{"compound": "PdS", "space_group": "P63/mmc", "method": "PET-OMat-S (machine-learned potential)", "lowest zone-center optical phonon frequency (negative if imaginary) [cm^-1]": 90.61}
{"compound": "GaIn2Sb3", "space_group": "No. 44", "system": "uniaxial [100] strain of +3.6%", "method": "r²SCAN", "remark": "doubtful: differences from other cells or methods may come from unequal k-meshes, smearings or other settings", "lowest zone-center optical phonon frequency (negative if imaginary) [cm^-1]": 44.54}
{"compound": "LiBGeO4", "space_group": "No. 82", "system": "ε_biax = -0.8% in the (001) plane", "method": "GGA-PBEsol", "lowest zone-center optical phonon frequency (negative if imaginary) [cm^-1]": 231.3, "Tr(κ_L)/3 at 300 K [W/(m·K)]": 21.05, "lattice thermal conductivity κ_⊥ (normal to c) at 300 K [W/(m·K)]": 20.79, "lattice contribution to the c-axis thermal conductivity at 300 K [W/(m·K)]": 21.59, "directionally averaged lattice thermal conductivity at 300 K without isotope scattering [W/(m·K)]": 21.92}
{"compound": "2H-molybdenum(IV) telluride", "system": "ε_biax = +1% in the (0001) plane", "method": "rev-vdW-DF2", "lowest zone-center optical phonon frequency (negative if imaginary) [cm^-1]": 25.56}